DFT results

Q: What does r2SCAN give for RhPd₉Pt₂ [P4/mmm, tetragonal]?
A: The mean Bader atomic volume of rhodium is 14.8 Å^3, the mean Bader atomic volume of palladium is 14.5 Å^3 and the mean Bader atomic volume of platinum is 16.9 Å^3.

Task: estimate the r2SCAN+rVV10 result for Sn₅SbSe₇ [Cmcm, orthorhombic].
Answer: mean Bader atomic volume of tin 22.4 Å^3, mean Bader atomic volume of antimony 24.9 Å^3 and mean Bader atomic volume of selenium 29.9 Å^3

Q: What does r2SCAN give for Ca₂NiSn₈ [P4/mmm, tetragonal]?
A: The mean Bader atomic volume of calcium is 14.2 Å^3, the mean Bader atomic volume of nickel is 15.5 Å^3 and the mean Bader atomic volume of tin is 28.7 Å^3.

Task: estimate the r2SCAN result for Y₃Zn₃Ge [Imm2, orthorhombic].
Answer: mean Bader atomic volume of yttrium 18.1 Å^3, mean Bader atomic volume of zinc 25.3 Å^3 and mean Bader atomic volume of germanium 26.0 Å^3

Task: estimate the r2SCAN result for CeCd₃ [Fm3̄m, cubic].
Answer: mean Bader atomic volume of cerium 22.7 Å^3 and mean Bader atomic volume of cadmium 24.9 Å^3

Task: estimate the r2SCAN result for MgZn₂Al [Cmcm, orthorhombic].
Answer: mean Bader atomic volume of magnesium 6.8 Å^3, mean Bader atomic volume of zinc 22.2 Å^3 and mean Bader atomic volume of aluminum 17.1 Å^3

Task: estimate the r2SCAN result for PbMgNpO6 [P-31c].
Answer: mean Bader atomic volume of lead 14.2 Å^3, mean Bader atomic volume of magnesium 4.6 Å^3, mean Bader atomic volume of neptunium 13.9 Å^3 and mean Bader atomic volume of oxygen 13.7 Å^3

Task: estimate the r2SCAN result for BaPdGa [Pbcm].
Answer: mean Bader atomic volume of barium 28.4 Å^3, mean Bader atomic volume of palladium 24.8 Å^3 and mean Bader atomic volume of gallium 21.1 Å^3

Task: estimate the r2SCAN result for Cr₅P₃ [I4/mcm, tetragonal].
Answer: mean Bader atomic volume of chromium 9.9 Å^3 and mean Bader atomic volume of phosphorus 15.6 Å^3

Task: estimate the r2SCAN+rVV10 result for RuCuSb6 [C2/m].
Answer: mean Bader atomic volume of ruthenium 19.6 Å^3, mean Bader atomic volume of copper 14.9 Å^3 and mean Bader atomic volume of antimony 27.6 Å^3

Task: estimate the r2SCAN result for YSc₃Pt₂ [Pmc2₁, orthorhombic].
Answer: mean Bader atomic volume of yttrium 16.6 Å^3, mean Bader atomic volume of scandium 12.3 Å^3 and mean Bader atomic volume of platinum 37.5 Å^3

Task: estimate the r2SCAN+rVV10 result for C₃H₇NS [P2₁2₁2₁, orthorhombic].
Answer: mean Bader atomic volume of carbon 9.6 Å^3, mean Bader atomic volume of hydrogen 6.2 Å^3, mean Bader atomic volume of nitrogen 11.3 Å^3 and mean Bader atomic volume of sulfur 31.1 Å^3

Q: What does r2SCAN give for NiCu₂ [Cmcm, orthorhombic]?
A: The mean Bader atomic volume of nickel is 11.2 Å^3 and the mean Bader atomic volume of copper is 11.0 Å^3.

Q: What does r2SCAN give for HfZrNiAs [P2₁/m, monoclinic]?
A: The mean Bader atomic volume of hafnium is 14.6 Å^3, the mean Bader atomic volume of zirconium is 15.1 Å^3, the mean Bader atomic volume of nickel is 18.0 Å^3 and the mean Bader atomic volume of arsenic is 21.7 Å^3.

Task: estimate the r2SCAN result for La₂Cu₄Ga₃Ge [P4̄m2, tetragonal].
Answer: mean Bader atomic volume of lanthanum 21.8 Å^3, mean Bader atomic volume of copper 16.3 Å^3, mean Bader atomic volume of gallium 18.0 Å^3 and mean Bader atomic volume of germanium 19.9 Å^3

Task: estimate the r2SCAN result for Mg₃In₁₃ [Amm2, orthorhombic].
Answer: mean Bader atomic volume of magnesium 8.9 Å^3 and mean Bader atomic volume of indium 28.6 Å^3